DFT results

Ag5MnBr12 (space group C2/m) / r2SCAN+rVV10 / electrons per atom (filled shells, Ag 4d): 9.7 / band centre from the Fermi level (filled shells, Ag 4d): -3.19 eV / electrons per atom (filled shells, Mn 3d): 5.2 / band centre from the Fermi level (filled shells, Mn 3d): -3.32 eV / electrons per atom (filled shells, Br 4p): 5.4 / band centre from the Fermi level (filled shells, Br 4p): -2.44 eV
CrNi9Cu2 (space group P4/mmm) / r2SCAN meta-GGA / quadrupole coupling size (Cu): 1.25 MHz / highest NQR line (Cu): 0.627 MHz
(11-20)-oriented AgNO3 surface (space group R3c), O termination above O and O / r2SCAN meta-GGA / outer atoms move out from slab middle (O): -0.29 Å
BiBrTe/PtTeS van der Waals heterostructure / r2SCAN+rVV10 with HSE06 band edges (remark: this method failed a lab check: barrier for holes) / hole barrier from the lower sheet into the upper: -0.367 eV
Ca3AlAs3 (space group Pnma), light: lamp, lifetime: 1, gap: HSE06, bands: semilocal, shift: 0.4 / AMSET (on r2SCAN's bands) (remark: with an input set by hand) / mobility of electrons in the cell: 67.9 cm²/(V s) / mobility of holes in the cell: 33.4 cm²/(V s)
Sc5AlN6 (space group P2/m) / r2SCAN meta-GGA / hole mass (harmonic mean over directions): 0.375 m_e
Ti2Ni4Zn3 (space group C2/m) / r2SCAN meta-GGA / elastic constant (C44): 86.0 GPa / elastic constant (C55): 53.9 GPa / elastic constant (C66): 103 GPa / elastic constant (C15): 36.2 GPa / elastic constant (C25): -15.1 GPa / elastic constant (C35): -25.7 GPa
glassy Hf0.53Zr0.47O1.33N0.44 / r2SCAN+rVV10 (remark: a learned potential made the glass) / harmonic heat capacity (100 K): 0.132 J/(g K) / harmonic heat capacity (150 K): 0.199 J/(g K) / harmonic heat capacity (200 K): 0.251 J/(g K) / harmonic heat capacity (250 K): 0.290 J/(g K) / harmonic heat capacity (300 K): 0.319 J/(g K) / harmonic heat capacity (400 K): 0.355 J/(g K)
Mg14NbBi (space group P-6m2), V_Mg^0 defect (next to 1 Bi, 10 Mg and 1 Nb), 48-atom supercell / r2SCAN+SOC / density of states within about 0.4 eV of the Fermi level: 0.458 states/eV per atom
(102)-oriented SrZnPF surface (space group P4/nmm), ZnF termination above SrP / r2SCAN meta-GGA / outer atoms move out from slab middle (F): 0.04 Å / outer atoms move out from slab middle (Zn): -0.28 Å
tetragonal Fe3B (space group I-4), (101) surface, ending in 2 Fe over FeB and, on the other side, ending in B over Fe / r2SCAN meta-GGA / mean surface energy: 2.61 J/m² / mean tensile surface stress averaged over directions: 2.6 N/m
Al2GaP2As (space group Imm2) / GFN1-xTB (tight binding) / volume: 22 Å³ per atom
wurtzite-stannite Cu2ZnGeS4 (space group Pmn2_1), for T = 300 K / r2SCAN meta-GGA / cubic forces at classical thermal displacements percent of harmonic: 21 / four phonon percent of heat carrying phonons scattering: 13 / tunnelling percent of conductivity: 2
Rb2LiScH6 (space group Fm-3m) / DFT (PBEsol) (remark: without LO-TO splitting) / top optical phonon: 1314 cm⁻¹
TiNbWAl (space group I4/mmm) / HSE06 hybrid DFT / bulk modulus: 176 GPa
SrTe(100) (Fm-3m) on Ta2O5(110) (C2/c) / r2SCAN+rVV10 with HSE06 band edges / valence offset (film less substrate): 2.86 eV / conduction offset (film less substrate): 0.371 eV
RhC6N6H3 (space group P-31m) / GLLB-SC / calculated band gap: 7.6 eV
CuCl2 (space group P2_1/c) / r2SCAN+U / energy of formation: -0.7 eV per atom [expt.: CuCl2 (C2/m): formation enthalpy = -0.7604 eV/atom (298 K)]
Sr6Sc2Al4O15 (space group C2), Pr_Sr defect, 2b site (0, 0.94, 0.5), under growth conditions most favorable to the defect / r2SCAN with HSE06 band edges / formation energy with Fermi level in mid gap: -1.27 eV
AgF (space group P-6m2) / r2SCAN shifted to the HSE06 gap / calculated onset above band gap: 1.15 eV / onset of direct absorption at 10 per μm: 3.67 eV / direct absorption at 589 nm: 0.00 per μm / efficiency of an ideal solar cell 0.5 μm thick by direct absorption: 5.0 %
AgMgGaTe3 (space group Cm) / G0W0 with spin-orbit coupling / calculated band gap: 1.2 eV
SrMg3 (space group Fm-3m) / r2SCAN meta-GGA / plasma frequency: 4.59 eV / rms Fermi velocity: 6.51 ×10⁵ m/s / resistivity times mean free path: 16.6 ×10⁻¹⁶ Ω m²
Mg5S4Se (space group C2/m) / DFT (PBEsol) (remark: doubtful) / mean electron mass: 0.33 electron masses
(010)-oriented Cu2AsSe2S surface (space group Cmc2_1), 7.3-Å-thick slab / HSE06 hybrid DFT / calculated band gap: 0.0 eV
ScZr4Zn5 (space group P4/mmm) / r2SCAN meta-GGA / unscreened plasma energy of free electrons: 2.41 eV / least unscreened plasma energy over polarisations: 2.03 eV / lowest plasmon: 14.91 eV / sunlight absorbed by an opaque piece: 46 % / daylight through a 10 nm film: 19 % / width of hyperbolic range: 0.00 eV
monolayer MoSi2N4/Al(110) / r2SCAN+rVV10 with HSE06 band edges (remark: this method failed a lab check: a barrier's change between two contacts, against spectra) / electron barrier: 0.235 eV / hole barrier: 2.142 eV
Sc4C3 (space group I-43d) / r2SCAN meta-GGA / mean linear thermal expansion (100 K): 4.2 ppm/K / mean linear thermal expansion (200 K): 7.5 ppm/K / mean linear thermal expansion (300 K): 8.9 ppm/K / mean linear thermal expansion (400 K): 9.5 ppm/K / mean linear thermal expansion (500 K): 9.9 ppm/K / mean linear thermal expansion (700 K): 10.2 ppm/K
AuAlSe2 (space group P2/c) / mBEEF / hole mass (harmonic mean over directions): 0.439 m_e
MgCo2In (space group Fm-3m) / SevenNet-l3i5 (machine-learned potential) / volume: 15 Å³ per atom
α-AgGaO2 / HSE06 hybrid DFT / lowest optical phonon at the zone centre (negative if imaginary): 81.18 cm⁻¹
PtTe (space group P4_2/m) / r2SCAN meta-GGA / density: 11.13 g/cm³ / mean distance to the nearest neighbour: 2.604 Å / lattice constant a: 7.213 Å / lattice constant c: 7.402 Å / mean distance from the Te site to its 4 nearest neighbours: 2.618 Å
Sc2ZrB6 (space group P6/mmm) / r2SCAN meta-GGA / electrons per atom (filled shells, Sc 3d): 1.8 / band centre from the Fermi level (filled shells, Sc 3d): -2.58 eV / electrons per atom (filled shells, Zr 4d): 2.9 / band centre from the Fermi level (filled shells, Zr 4d): -2.97 eV / electrons per atom (filled shells, B 2p): 2.5 / band centre from the Fermi level (filled shells, B 2p): -3.75 eV